DFT results

Q: What does r2SCAN+rVV10 give for Al$_2$AsSb (space group No. 115)?
A: The mass density is 4.03 g/cc, the E$_{compound}$ − E$_{competing}$ phases is 37 meV/atom and the cohesive energy of the solid is 3.72 eV atom⁻¹.

Task: estimate the r2SCAN result for Cr4Al3 (space group I4/mmm).
Answer: mass density 4.69 g/cc, E$_{compound}$ − E$_{competing}$ phases 52 meV/atom, cohesive energy of the solid 3.68 eV atom⁻¹ and electronic density of states at the Fermi level N(E$_F$) 0.31 per eV per atom

Experimentally, BeSiN2 (wurtzite, P63mc) has a density of 3.24 g/cm³ (calculated from lattice parameters, X-ray).
Q: What does r2SCAN+rVV10 give for BeSiN2 (space group Pmc21)?
A: The mass density is 3.27 g/cc, the E$_{compound}$ − E$_{competing}$ phases is -146 meV/atom and the cohesive energy of the solid is 6.03 eV atom⁻¹.

Q: What does r2SCAN give for AcO$_3$V (space group No. 221)?
A: The mass density is 8.71 g/cc, the E$_{compound}$ − E$_{competing}$ phases is 7 meV/atom, the cohesive energy of the solid is 6.63 eV atom⁻¹ and the electronic density of states at the Fermi level N(E$_F$) is 0.21 per eV per atom.

Q: What does r2SCAN give for C$_2$In$_2$Zr$_3$ (space group No. 164)?
A: The mass density is 6.90 g/cc, the cohesive energy of the solid is 6.07 eV atom⁻¹ and the electronic density of states at the Fermi level N(E$_F$) is 0.358 per eV per atom.

Q: What does r2SCAN+rVV10 give for In$_2$S$_4$Sc (space group No. 166)?
A: The mass density is 3.98 g/cc, the E$_{compound}$ − E$_{competing}$ phases is 133 meV/atom, the cohesive energy of the solid is 4.25 eV atom⁻¹ and the electronic density of states at the Fermi level N(E$_F$) is 0.48 per eV per atom.

Q: What does r2SCAN give for Al5GeSe4 (space group P-3m1)?
A: The mass density is 3.42 g/cc, the E$_{compound}$ − E$_{competing}$ phases is 95 meV/atom, the cohesive energy of the solid is 3.82 eV atom⁻¹ and the electronic density of states at the Fermi level N(E$_F$) is 0.07 per eV per atom.

Task: estimate the r2SCAN result for Ga$_2$Ru$_2$Sc (space group No. 127) (remark: elastically unstable).
Answer: mass density 8.49 g/cc